SiP2O7 (space group Pa-3); PBE0; formation energy: -2.40 eV per atom
orthorhombic VAgCaO<sub>4</sub> (space group Pnma); r²SCAN+U; formation energy: -2.35 eV per atom
trigonal Np<sub>2</sub>BiRb<sub>3</sub>O<sub>9</sub> (space group P-3m1); r²SCAN+U; formation energy: -2.48 eV per atom
Sr4PdPt2 (space group Cm); r2SCAN; formation energy: -0.71 eV per atom
tetragonal HgTl<sub>4</sub>I<sub>6</sub> (space group P4/mnc); r²SCAN+rVV10; formation energy: -0.64 eV per atom
monoclinic Ho<sub>2</sub>SmLi<sub>3</sub>S<sub>6</sub> (space group C2/m); r2SCAN; formation energy: -2.11 eV per atom
MgNi2Al (space group P4/mmm); r2SCAN; formation energy: -0.41 eV per atom
orthorhombic Ga<sub>2</sub>Co<sub>2</sub>Ba (space group Fddd); r2SCAN; formation energy: -0.10 eV per atom
Ti2FeRh2CuAl2 (space group P-4m2); r2SCAN; formation energy: -0.70 eV per atom
trigonal Ga<sub>3</sub>In<sub>5</sub>Te<sub>8</sub> (space group P3m1); LDA (remark: doubtful: it includes the strain energy of another functional's geometry); formation energy: -0.27 eV per atom
PbZrV2O8 (space group P-3m1); r2SCAN; formation energy: -2.65 eV per atom
monoclinic SnMgF<sub>4</sub> (space group C2/c); r2SCAN; formation energy: -2.99 eV per atom